## Sr4Hf3SnO12 [P-1], (11-2) surface
r2SCAN results
remark: perhaps lowered by a distortion
surface energy γ: 1.43 J/m^2

## largely disordered NiZr/amorphous HfO2 stack, with 4.5 interfacial O atoms per nm²
r²SCAN with HSE06 band edges results
remark: a learned potential made the glass; doubtful
p-type SBH: 4.327 eV

## In2Si2O7 (indium disilicate) [C2/m, monoclinic], In antisite on the Si site, in the growth that favours it most
r²SCAN with HSE06 band edges results
formation energy ΔE_f with the Fermi level at the center of the bandgap: 3.15 eV

## BeZnS2 [P3m1, trigonal], -3% uniaxial strain along [1-100], other dimensions held
r2SCAN results
total energy per atom referenced to zero strain: 7.538 meV per atom
uniaxial tensile stress (negative in compression): -4.606 GPa

## NbWS3Te [P3m1, trigonal]
rVV10 results
lowest q = 0 optical phonon frequency ν_opt (minus sign if imaginary): 24.74 cm^-1

## NiTi2NbN5 [R3m, rhombohedral]
r2SCAN results
volume: 10.6 Å^3/atom

## TiPdBi [I4/mmm, tetragonal]
r2SCAN results
interband ε_2 at 0.5 eV: 60
interband ε_2 at 0.75 eV: 33
interband ε_2 at 1 eV: 28
interband ε_2 at 1.25 eV: 23
interband ε_2 at 1.5 eV: 15
interband ε_2 at 2 eV: 15

## Mg2Al4Si5O18 [Cccm], (201) surface
r2SCAN results
remark: perhaps lowered by a distortion
surface energy γ: 1.56 J/m^2

## BaB2C16 [Cmmm]
r2SCAN results
density: 2.22 g/cm^3
signed distance to the hull of all other phases (positive above): 12 meV per atom
E_coh: 7.28 eV/atom
electronic density of states at the Fermi level N(E_F): 0.00 per eV per atom

## Y3Mg3RhPt2 [P-62m]
r2SCAN results
shear modulus: 29.0 GPa
Young's modulus E: 78.5 GPa
Poisson's ratio ν: 0.35
density: 7.29 g/cm^3
bulk modulus: 89.2 GPa
elastic anisotropy (universal index): 0.26

## TaAs(101) on a La2O2Te(103) substrate, fit 2
r²SCAN+rVV10 results
remark: this method failed a lab check: work of separation
W_sep: 1.08 J/m^2

## CaYAgGa [F-43m]
PBEsol results
ρ(300 K): 31.6 μΩ-cm